DFT results

Task: estimate the GFN1-xTB (tight binding) result for AlGa2In4P7 (R3m) (-0.5% [1-100] uniaxial strain).
Answer: strain energy E_s 0.186 meV/atom and uniaxial stress (tension positive) -0.398 GPa

Task: estimate the OFR2 result for CGe (R-3m) (+3% equibiaxial strain in (10-10)).
Answer: strain energy E_s 25.16 meV/atom and average in-plane stress (σ_xx + σ_yy)/2 (tensile > 0) 10.87 GPa

Q: What does MACE-MPA-0 (machine-learned potential) give for Ge4NiPd5 (Pm) (-1.5% [100] uniaxial strain)?
A: The strain energy E_s is 0.262 meV/atom and the uniaxial stress (tension positive) is -0.328 GPa.

Q: What does rVV10 give for O8Se3Te (Ama2) (-3% [010] uniaxial strain)?
A: The strain energy E_s is 1.238 meV/atom and the uniaxial stress (tension positive) is -0.879 GPa.

Task: estimate the MACE-MPA-0 (machine-learned potential) result for AlFe2Ir2SnTi2 (P-4m2) (-2% [110] uniaxial strain).
Answer: strain energy E_s 2.656 meV/atom and uniaxial stress (tension positive) -3.098 GPa

Task: estimate the PET-OMAD-S (machine-learned potential) result for CuGaMg4 (I422) (+1.6% equibiaxial strain in (110)).
Answer: strain energy E_s 2.445 meV/atom and average in-plane stress (σ_xx + σ_yy)/2 (tensile > 0) 1.334 GPa

Task: estimate the MACE-MPA-0 (machine-learned potential) result for ZrGa2-type Al2Ti (shear strain of +6.75% between the [100] and [001] directions).
Answer: strain energy E_s 25.69 meV/atom and τ_shear 7.771 GPa

Task: estimate the GGA-PBEsol result for wurtzite MgTe (+0.75% equibiaxial strain in (0001)).
Answer: strain energy E_s 0.666 meV/atom and average in-plane stress (σ_xx + σ_yy)/2 (tensile > 0) 0.436 GPa

Q: What does r²SCAN give for Ba3Cu2O5S2Sc2 (I4/mmm) (-1.5% [001] uniaxial strain)?
A: The strain energy E_s is 0.900 meV/atom and the uniaxial stress (tension positive) is -1.151 GPa.

Task: estimate the MACE-MPA-0+D3(BJ) (machine-learned potential) result for B3 BeTe (shear strain of +0.75% between the [110] and [001] directions).
Answer: strain energy E_s 0.211 meV/atom and τ_shear 0.401 GPa

Q: What does PBEsol0 give for Ga5N3As2 (R3m) (+1% biaxial strain in the (10-10) plane)?
A: The strain energy E_s is 2.297 meV/atom and the average in-plane stress (σ_xx + σ_yy)/2 (tensile > 0) is 2.579 GPa.

Q: What does GGA-PBEsol give for ordered Hf0.75Zr0.25O2 (P-4m2) (-1.5% equibiaxial strain in (100))?
A: The strain energy E_s is 4.895 meV/atom and the average in-plane stress (σ_xx + σ_yy)/2 (tensile > 0) is -4.902 GPa.

Task: estimate the GGA-PBEsol result for F6FeGaRb (P312) (shear strain of +3.6% between the [0001] and [1-100] directions) (remark: doubtful: the cells may differ in a second way, such as a distortion that only some of them made, so their differences needn't come from the stated change).
Answer: strain energy E_s 0.779 meV/atom

Task: estimate the PET-MAD-S 1.6 (machine-learned potential) result for NbRhV4 (F-43m) (-1.5% [001] uniaxial strain).
Answer: strain energy E_s 1.101 meV/atom and uniaxial stress (tension positive) -1.617 GPa

Q: What does MACE-MPA-0 (machine-learned potential) give for NV4 (Pm-3m) (+0.5% equibiaxial strain in (110))?
A: The strain energy E_s is 0.284 meV/atom and the average in-plane stress (σ_xx + σ_yy)/2 (tensile > 0) is 0.736 GPa.

Q: What does GGA-PBEsol give for ordered Mg0.5Cd0.25Zn0.25Te (Cm) (+1.5% strain along [010], no Poisson relaxation)?
A: The strain energy E_s is 1.324 meV/atom and the uniaxial stress (tension positive) is 0.871 GPa.